r²SCAN with HSE06 band edges gives hydrogen at an interstitial site in Zn₃Se₂S (Cc) (at the allowed chemical potentials that minimize its formation energy) a formation energy ΔEf with the Fermi level at the center of the bandgap of 2.02 eV.

r2SCAN gives ThIrBC (P4/nmm) a Th-site Vzz of -13.0 ×10²¹ V/m², an EFG asymmetry parameter η at the Th site of 0.00, a size of the Th NMR quadrupolar coupling CQ of 977 MHz, a highest Th NQR frequency of 293 MHz, a B-site Vzz of -1.31 ×10²¹ V/m² and an EFG asymmetry parameter η at the B site of 0.00.

r2SCAN gives ScFeCo₄ (F-43m) a bare Drude plasma energy of 4.16 eV, a lowest bulk plasmon energy of 9.70 eV, a quasi-static Q_LSPR (−ε1/ε2) at 633 nm of 0.39, a total solar absorptance of an opaque surface of 35 %, a fraction of daylight transmitted by a 10-nm-thick film of 20 % and an average imaginary part of the interband relative permittivity (800–2500 nm) of 51.

r2SCAN gives tin(IV) fluoride (I4₁/a) (at T = 600 K) a lattice thermal conductivity κL of 2.2 W/mK, an isotopically pure lattice thermal conductivity of 2.2 W/mK, a lattice thermal conductivity at a crystallite size of 100 nm of 2.0 W/mK, a lattice thermal diffusivity (D_lat) of 0.67 mm²/s, an isochoric heat capacity per unit volume of 3.33 MJ/(m³ K) and an anharmonic phonon linewidth as a percentage of phonon frequency (weighted by heat capacity) of 7.1.

DD-r²SCANH gives a neutral sulfur monovacancy (next to 1 Bi and 2 La) in Rb₂LaBiS₄ (P2/m) (32 atoms/cell) a calculated widest gap in the density of states around EF of 2.122 eV and a calculated gap between the highest occupied and lowest unoccupied levels of 2.122 eV.

r2SCAN gives the (110) surface of Cd15SnGe8Si8P32 (P-4) (remark: may be polar) a surface energy of 0.69 J m-2.

r²SCAN+U+rVV10 predicts that Cs₂MnBr₂Cl₄ (I4/mmm) has a calculated minimum direct band gap of 0.88 eV.

PBEsol gives a Mg₃Ga₂Al(0 1 0) slab (Ibam) (14.2-Å-thick slab) a surface energy of 0.72 J m-2.

r2SCAN predicts that CaLa₃Rh₂Si₆ (P6/mmm) has a Ca-site Vzz of 0.43 ×10²¹ V/m², an EFG asymmetry parameter η at the Ca site of 0.00, a size of the Ca NMR quadrupolar coupling CQ of 0.428 MHz, a highest Ca NQR frequency of 0.092 MHz, a La-site Vzz of -7.12 ×10²¹ V/m² and an EFG asymmetry parameter η at the La site of 0.91.

r²SCAN+rVV10 gives C₂₆H₄₀O₂ (P-1) a carbon 2p occupation number per atom of 3.0, an occupied C 2p band center relative to the valence band maximum of -5.02 eV, a hydrogen 1s occupation number per atom of 0.7, an occupied H 1s band center relative to the valence band maximum of -5.34 eV, an oxygen 2p occupation number per atom of 4.3 and an occupied O 2p band center relative to the valence band maximum of -5.08 eV.

r2SCAN gives Ni₂IrPt₂ (R-3m) a DOS(EF) of 1.29 per eV per atom.

PBEsol gives HfZnGa₂ (P4/mmm) a compression modulus of 118 GPa.